First-principles data

compound & space group & theory & remark & result & experiment \\
\hline
amorphous Hf$_{15.6}$Y$_{12.4}$Ti$_{7.4}$O$_{64.6}$ & - & r2SCAN+rVV10 & a learned potential made the glass & density 6.96 g/cm³ & - \\
zinc-blende GeC & F-43m & r²SCAN & - & density 5.90 g/cm³; energy above competing phases 368 meV/atom; cohesive energy 5.38 eV/atom & - \\
tetragonal CdIn$_{2}$GeP$_{4}$ & I$\bar{4}$2m & r2SCAN+rVV10 & - & density 4.69 g/cm³; energy above competing phases 5 meV/atom; cohesive energy 3.36 eV/atom & - \\
ScTaRu2 & Fm-3m & GGA-PBEsol & - & density 11.44 g/cm³; energy above competing phases -55 meV/atom; states at Fermi level 0.11 per eV per atom & - \\
tetragonal Hf$_{2}$MnIr & P4/mmm & r²SCAN & - & density 15.20 g/cm³; energy above competing phases 55 meV/atom; cohesive energy 6.35 eV/atom; states at Fermi level 0.28 per eV per atom & - \\
Mg3CrV4P16O48 & P2 & r2SCAN+U & - & density 3.02 g/cm³ & - \\
tetragonal SrTi$_{3}$Ag$_{5}$ & I4/mmm & r²SCAN & - & density 6.98 g/cm³; energy above competing phases 64 meV/atom; cohesive energy 3.42 eV/atom; states at Fermi level 0.57 per eV per atom & - \\
monoclinic Ba$_{2}$Pd(AsO$_{4}$)$_{2}$ & C2/m & r2SCAN+rVV10 & - & density 4.88 g/cm³; energy above competing phases 35 meV/atom; cohesive energy 4.95 eV/atom & - \\
triclinic Zr$_{7}$W(P$_{2}$O$_{7}$)$_{8}$ & P$\bar{1}$ & PBE0 & - & density 3.08 g/cm³; energy above competing phases 8 meV/atom & - \\
rutile SnO2 & P42/mnm & r2SCAN+rVV10 & - & density 6.95 g/cm³; energy above competing phases -548 meV/atom; cohesive energy 5.01 eV/atom & density 6.992 g/cm³ (cassiterite, tetragonal, X-ray), cohesive energy 4.76 eV per atom (heats of formation) \\
amorphous Hf$_{26.5}$La$_{6.2}$Si$_{1.7}$O$_{65.6}$ & - & r2SCAN+rVV10 & a learned potential made the glass & density 8.60 g/cm³ & - \\
amorphous Fe75Nb10Co8B7 & - & r²SCAN & a learned potential made the glass & density 7.797 g/cm³; mean coordination 12.466; mean bond length 2.583 Å; formation energy 0.103 eV/atom & - \\
orthorhombic MgY$_{2}$O$_{4}$ & Cmcm & r²SCAN & - & density 4.790 g/cm³; mean distance to the nearest neighbour 2.197 Å; lattice constant a 3.207 Å; lattice constant b 10.73 Å; lattice constant c 10.73 Å; mean distance from the Mg site to its 2 nearest neighbours 2.072 Å & - \\
monoclinic Pt$_{5}$B$_{2}$ & C2/c & r²SCAN & - & density 17.61 g/cm³; energy above competing phases 37 meV/atom; cohesive energy 6.02 eV/atom; states at Fermi level 0.37 per eV per atom & - \\
rhombohedral Sb$_{3}$Te$_{4}$ & R$\bar{3}$m & r2SCAN+rVV10 & - & density 6.50 g/cm³; energy above competing phases 66 meV/atom; cohesive energy 2.69 eV/atom; states at Fermi level 0.51 per eV per atom & - \\
tetragonal AgCuAlGaTe$_{4}$ & I$\bar{4}$ & r²SCAN & - & density 5.578 g/cm³; mean distance to the nearest neighbour 2.615 Å; lattice constant a 6.101 Å; lattice constant c 12.45 Å; mean distance from Al to its 4 nearest neighbours 2.659 Å; mean distance from Ga to its 4 nearest neighbours 2.668 Å & - \\
orthorhombic ScHf$_{2}$Ge$_{3}$ & Pnma & r²SCAN & - & density 9.32 g/cm³; energy above competing phases 13 meV/atom; cohesive energy 5.48 eV/atom; states at Fermi level 0.44 per eV per atom & - \\
tetragonal YNiGaS$_{4}$ & P4$_{1}$22 & r2SCAN+rVV10 & - & density 4.09 g/cm³; cohesive energy 4.74 eV/atom & - \\
monoclinic Pb$_{3}$Se$_{4}$ & P2 & r2SCAN+rVV10 & - & density 7.72 g/cm³; energy above competing phases 23 meV/atom; cohesive energy 3.42 eV/atom & - \\
Fr2SbH & I4mm & r2SCAN+rVV10 & - & density 4.84 g/cm³ & - \\
tetragonal Cr$_{2}$WO$_{4}$Cl$_{4}$ & I4$_{1}$/amd & r2SCAN+U & - & density 2.90 g/cm³; energy above competing phases 55 meV/atom & - \\
amorphous La$_{15.6}$Sc$_{12.4}$Al$_{12}$O$_{60}$ & - & r2SCAN+rVV10 & a learned potential made the glass & density 4.690 g/cm³; Young's modulus 100.082 GPa; mean coordination of the cations 5.662; mean bond length 2.211 Å; formation energy -3.595 eV/atom & - \\
trigonal Rb$_{3}$Sr(BO$_{3}$)$_{2}$ & P$\bar{3}$m1 & r²SCAN & elastically unstable & density 3.61 g/cm³ & - \\
tetragonal CrNb$_{12}$O$_{9}$ & I4mm & r2SCANh & - & density 7.41 g/cm³; energy above competing phases 76 meV/atom & - \\